r²SCAN with HSE06 band edges run on BaSb₂B₂O₇ in R32, no. 155, substitutional Co impurity at the Sb site finished: no. of unpaired electrons for defect charge +1 = 3, no. of unpaired electrons for defect charge 0 = 4, no. of unpaired electrons for defect charge -1 = 3
r²SCAN with HSE06 band edges run on monoclinic zirconium dioxide, substitutional Cu impurity at the Zr site finished: no. of unpaired electrons for defect charge +3 = 0.00, no. of unpaired electrons for defect charge +2 = 1, no. of unpaired electrons for defect charge +1 = 0.00, no. of unpaired electrons for defect charge -2 = 1, no. of unpaired electrons for defect charge -3 = 0.00
r²SCAN with HSE06 band edges run on CaSi(BO3)2 in R-3, interstitial O finished: no. of unpaired electrons for defect charge +2 = 0.00, no. of unpaired electrons for defect charge +1 = 1, no. of unpaired electrons for defect charge 0 = 0.00, no. of unpaired electrons for defect charge -1 = 1, no. of unpaired electrons for defect charge -2 = 0.00
r²SCAN+rVV10 with HSE06 band edges run on BaP3 in C2/m, Se on P's site, site 8j at 0.08 0.27 0.71 finished: no. of unpaired electrons for defect charge +1 = 0.00, no. of unpaired electrons for defect charge 0 = 1, no. of unpaired electrons for defect charge -1 = 0.00
r²SCAN with HSE06 band edges run on barium magnesium tantalate in P3̄m1, no. 164, substitutional La impurity at the Ba site, Wyck. 1a, frac. coords. 0 0 0 (remark: further charges may be stable) finished: no. of unpaired electrons for defect charge +1 = 0.00, no. of unpaired electrons for defect charge 0 = 1
r²SCAN with HSE06 band edges run on Nb₂O₂(SO₄)₃ in Pna2₁, no. 33, substitutional F impurity at the O site, Wyck. 4a, frac. coords. 0.12 0.65 0.23 finished: no. of unpaired electrons for defect charge +1 = 0.00, no. of unpaired electrons for defect charge 0 = 1
r²SCAN with HSE06 band edges run on CdZnS₂ in Pna2₁, no. 33, substitutional Li impurity at the Cd site finished: no. of unpaired electrons for defect charge +1 = 0.00, no. of unpaired electrons for defect charge 0 = 1, no. of unpaired electrons for defect charge -1 = 0.00
r²SCAN with HSE06 band edges run on ABW-type RbAlSiO₄, Si antisite on the Al site (remark: further charges may be stable) finished: no. of unpaired electrons for defect charge +1 = 0.00, no. of unpaired electrons for defect charge 0 = 1
r²SCAN with HSE06 band edges run on Ba₂(BO₃)Br in P3̄m1, no. 164, substitutional K impurity at the Ba site, 2d position, fractional coordinates 1/3, 2/3, 0.7 (remark: further charges may be stable) finished: no. of unpaired electrons for defect charge 0 = 1, no. of unpaired electrons for defect charge -1 = 0.00
r²SCAN with HSE06 band edges run on antiperovskite Ca3BiN in Pm-3m, Fe on Ca's site (remark: further charges may be stable) finished: no. of unpaired electrons for defect charge 0 = 4
r²SCAN with HSE06 band edges run on La₂W₂O₉ in P1̄, no. 2, native O interstitial finished: no. of unpaired electrons for defect charge +3 = 1, no. of unpaired electrons for defect charge +2 = 0.00, no. of unpaired electrons for defect charge +1 = 1, no. of unpaired electrons for defect charge 0 = 0.00, no. of unpaired electrons for defect charge -2 = 0.00
r²SCAN with HSE06 band edges run on La₃CuO₂S₃ in Pnma, no. 62, Cu antisite on the La site, Wyckoff site 4c, atomic coordinates 0.37, 0.25, 0.1 (remark: further charges may be stable) finished: no. of unpaired electrons for defect charge -1 = 1, no. of unpaired electrons for defect charge -2 = 0.00
r²SCAN with HSE06 band edges run on SrMg2N2 in P-3m1, Li on Mg's site (remark: further charges may be stable) finished: no. of unpaired electrons for defect charge 0 = 1, no. of unpaired electrons for defect charge -1 = 0.00
r²SCAN with HSE06 band edges run on Bi₂GeO₅ in Cmc2₁, no. 36, substitutional Al impurity at the Ge site finished: no. of unpaired electrons for defect charge +3 = 0.00, no. of unpaired electrons for defect charge +2 = 1, no. of unpaired electrons for defect charge -1 = 0.00
r²SCAN with HSE06 band edges run on Ca₂TiO₄ in Pnma, no. 62, substitutional vanadium impurity at the Ti site finished: no. of unpaired electrons for defect charge +1 = 0.00, no. of unpaired electrons for defect charge 0 = 1, no. of unpaired electrons for defect charge -1 = 2
r²SCAN with HSE06 band edges run on Ba2Hf3O8 in C2/m, Hf vacancy, site 4h at 0 0.26 0.5 (remark: further charges may be stable) finished: no. of unpaired electrons for defect charge +3 = 1, no. of unpaired electrons for defect charge +2 = 0.00, no. of unpaired electrons for defect charge +1 = 1, no. of unpaired electrons for defect charge 0 = 0.00, no. of unpaired electrons for defect charge -1 = 1, no. of unpaired electrons for defect charge -3 = 1